Computed values

We ran r²SCAN on MgGa$_{2}$ in Cmmm and found that its absorptive part of the interband relative permittivity at 3 eV is 8.7 and its absorptive part of the interband relative permittivity at 5 eV is 1.9. When I4/m Ti$_{4}$O$_{5}$(100)/F$\bar{4}$3m ZnSe(111)A is calculated with r²SCAN+rVV10 with HSE06 band edges (remark: this method failed a lab check: a barrier's change between two metals on one substrate), the n-type SBH is 0.638 eV and the p-type SBH is 1.70 eV. We ran r²SCAN on Sr$_{2}$AgGe$_{2}$Si in Fmmm and found that its Sr 4d partial density of states at the Fermi level per eV per Sr atom is 0.16, its Ag 4d partial density of states at the Fermi level per eV per Ag atom is 0.014, its Ge 4s partial density of states at the Fermi level per eV per Ge atom is 0.005, its Ge 4p partial density of states at the Fermi level per eV per Ge atom is 0.14 and its Si 3p partial density of states at the Fermi level per eV per Si atom is 0.095. When holes in GeSiS4 in I-4 is calculated with HSE06+SOC, the maximum PF/τ at 300 K is 28 ×10¹⁰ W/(m K² s), the maximum PF/τ at 600 K is 48 ×10¹⁰ W/(m K² s) and the maximum PF/τ at 900 K is 52 ×10¹⁰ W/(m K² s). When TaV$_{2}$Sn in P4/mmm is calculated with r²SCAN, the stiffness coefficient c$_{11}$ is 212 GPa, the stiffness coefficient c$_{12}$ is 104 GPa, the stiffness coefficient c$_{13}$ is 70.0 GPa, the stiffness coefficient c$_{33}$ is 237 GPa, the stiffness coefficient c$_{44}$ is 95.8 GPa and the stiffness coefficient c$_{66}$ is 80.6 GPa. We ran vdW-DF on AgAuSn$_{8}$ in C222 and found that its enthalpy of formation is 0.06 eV atom⁻¹. We ran r²SCAN on Rh2ZnB2 in #139 and found that its average DOS within approximately ±0.2 eV of the Fermi level is 0.235 states/eV per atom, its direction-averaged Drude plasma frequency is 3.572 eV, its intraband plasma frequency ω$_{p}$ (E ∥ ab) is 4.135 eV, its Drude plasma energy ħω_p along the c axis is 2.021 eV, its orientation-averaged ρλ product is 19.49 10⁻¹⁶ Ω m² and its product of resistivity and electron mean free path in the ab plane is 14.86 10⁻¹⁶ Ω m². We ran r²SCAN on Ga$_{3}$Sn in I4/mmm and found that its N(E$_{F}$) is 0.41 per eV per atom. We ran r²SCAN on Ta$_{2}$NbFe$_{9}$ in R$\bar{3}$m and found that its Ta 5d orbital occupancy per atom is 4.1, its Ta 5d-band center vs. E$_{F}$ (occupied states) is -2.88 eV, its Nb 4d orbital occupancy per atom is 4.3, its Nb 4d-band center vs. E$_{F}$ (occupied states) is -2.60 eV, its Fe 3d orbital occupancy per atom is 6.8 and its Fe 3d-band center vs. E$_{F}$ (occupied states) is -2.68 eV. When AgBi$_{4}$F$_{13}$ in I$\bar{4}$ is calculated with r²SCAN shifted to the HSE06 gap+SOC, the direct absorption onset at α = 1 μm⁻¹ is 4.87 eV, the calculated absorption threshold measured from the band-gap energy is 0.04 eV, the direct absorption onset at α = 10 μm⁻¹ is 6.51 eV, the α$_{direct}$ at λ = 589 nm is 0.00 per μm and the ideal solar cell efficiency for a 0.5 μm thick absorber with direct absorption only is 0.0 %. When LaNb$_{6}$Sn$_{6}$ in Immm is calculated with r²SCAN, the electronic density of states N(E$_{F}$) with SO coupling is 0.31 per eV per atom. We ran r²SCAN+rVV10 on RbMg$_{2}$Cd$_{2}$Sb$_{3}$ in Pmmm and found that its m$_{h}$* (∥ c) is 0.25 m₀, its m*$_{h}$,a is 1.1 m₀ and its effective mass of holes in the b direction is 1.2 m₀. We ran HSE06 on Ca2NiNbO6 in P21/m and found that its calculated direct band gap is 0.66 eV. We ran r²SCAN+rVV10 and r²SCAN on cadmium phosphorus triselenide in R$\bar{3}$ and found that its Froehlich coupling parameter of the electron polaron is 0.707, its polaron binding energy for electrons is 13 meV and its electron-polaron mass m$_{pol}$ is 0.24 m₀. We ran r²SCAN on Ca2CmNbO6 in Pc and found that its mean Ca Bader volume is 11.6 Å3, its average Bader volume of Cm is 17.1 Å3, its mean Nb Bader volume is 8.8 Å3 and its mean O Bader volume is 14.0 Å3. We ran HSE06+D3(BJ) on BiSbSTe$_{2}$ in Cm (uniaxial [010] strain of -2%) and found that its calculated min. direct gap is 0.856 eV. We ran PET-OMAD-S (machine-learned potential) on a neutral vacant aluminum site ($\mathrm{Va_{Al}}$) (site 3 of 3) in La$_{2}$AgCu$_{3}$Al$_{4}$ in P$\bar{4}$m2 (30-atom supercell, referenced to the pure elements) and found that its defect formation energy is 1.27 eV. When ordered Mg$_{0.125}$Zn$_{0.875}$Se in F$\bar{4}$3m is calculated with r²SCAN, the average linear thermal expansion coefficient at 300 K is 7.8 ppm/°C, the mean coefficient of linear thermal expansion from 300 to 1000 K is 8.3 ppm/°C, the fully quasi-harmonic thermal expansion coefficient at 300 K is 8.1 ppm/°C, the thermodynamic Gruneisen parameter (300 K) is 0.86, the rate of pressure rise with temperature at constant volume at 300 K is 1.4 MPa/K and the zero-point volume expansion is 0.42 % of volume. We ran r²SCAN+rVV10 with HSE06 band edges on arsenic on the sulfur site ($\mathrm{As_{S}}$) in MgPSeS$_{2}$ in C2/m (at the chemical potential limit most favorable to the defect) and found that its formation energy in the +1 charge state with the Fermi level at the valence band maximum is 0.98 eV, its formation energy in the 0 charge state with the Fermi level at the valence band maximum is 1.65 eV and its formation energy in the -1 charge state with the Fermi level at the valence band maximum is 3.34 eV. We ran r²SCAN+rVV10 on amorphous Se$_{0.81}$In$_{0.19}$ (remark: a learned potential made the glass; this method failed its lab check; its conductivities tend to be low) and found that its Allen-Feldman thermal conductivity at 300 K is 0.155 W/(m·K) and its 300 K thermal diffusivity is 0.114 mm²/s. We ran r²SCAN on Y$_{5}$Al$_{2}$As in I4/mcm and found that its maximum ρλ over the transport axes is 39.0 ×10⁻¹⁶ Ω m². When NaSrPuCl$_{6}$ in P$\bar{3}$1c is calculated with r²SCAN+rVV10, the E_above_hull is 56 meV/atom, the atomisation energy per atom is 4.14 eV atom⁻¹, the ρ is 3.59 g/cm³ and the E$_{form}$ (SOC) is -2.504 eV atom⁻¹. When ordered Sc$_{0.75}$Ga$_{0.25}$N in Pmmm ((010)-plane biaxial strain: +2.4%) is calculated with PBEsol, the total energy per atom referenced to zero strain is 14.89 meV/atom and the mean biaxial stress (tension positive) is 8.963 GPa. When amorphous Ge15Te78Se7 is calculated with r²SCAN+rVV10 (remark: a learned potential made the glass), the mass density is 5.46 g/cm³. We ran r²SCAN on the 193Ir Mössbauer spectrum of IrPtB in P21/m and found that its isomer shift (IS) at the Ir site relative to Ir metal is -0.08 mm/s. When ScHfMn$_{4}$ in F$\bar{4}$3m is calculated with r²SCAN, the ω$_{p}$ is 2.99 eV, the rms Fermi velocity ⟨v_F²⟩^(1/2) is 2.95 ×10⁵ m/s and the λ × ρ$_{0}$ is 17.0 ×10⁻¹⁶ Ω m². We ran HSE06 on tungsten on the zirconium site ($\mathrm{W_{Zr}}$) in t-zirconium(IV) oxide and found that its ZPL energy for hole capture by the +1 charge state is 3.30 eV, its lattice reorganization energy λ (h⁺ capture, initial q = +1) is 1.17 eV, its mean phonon energy of the q → q + 1 hole-capture transition with q = +1 is 77 meV, its HR factor S, lower limit (h⁺ capture, charge state +1) is 15.2, its classical energy barrier for hole capture by multiphonon emission at charge +1 is 0.97 eV and its luminescence peak if a centre of charge +1 captures a hole radiatively is 2.13 eV. When the neutral sulfur self-interstitial ($\mathrm{S_{i}}$) in Ta$_{2}$NbIn$_{2}$S$_{6}$ in C2 (supercell of 33 atoms) is calculated with LDA, the average DOS within approximately ±0.4 eV of the Fermi level is 0.280 states/eV per atom. We ran r²SCAN+rVV10 on TiOCl$_{3}$ in P2$_{1}$ and found that its Ti–O nearest-neighbor distance is 1.92 angstrom, its minimum Cl–Cl interatomic distance is 2.01 angstrom and its Ti–Cl nearest-neighbor distance is 2.18 angstrom. We ran HSE06+SOC on holes in WO2Cl2 in Pmc21 and found that its thermopower at 900 K for a doping level of 1e+18 cm⁻³ is 859 μV/K, its thermopower at 900 K for a doping level of 1e+19 cm⁻³ is 660 μV/K, its thermopower at 900 K for a doping level of 1e+20 cm⁻³ is 462 μV/K and its thermopower at 900 K for a doping level of 1e+21 cm⁻³ is 266 μV/K. When GaSnTaO6 in P-31c is calculated with r²SCAN, the E_above_hull is 83 meV/atom, the atomisation energy per atom is 5.79 eV atom⁻¹, the ρ is 7.75 g/cm³ and the E$_{form}$ (SOC) is -2.327 eV atom⁻¹. We ran BEEF-vdW on ordered AlSe$_{0.5}$S$_{0.5}$ in P3m1 and found that its lowest optical phonon frequency at Γ (imaginary shown as negative) is 16.12 cm⁻¹.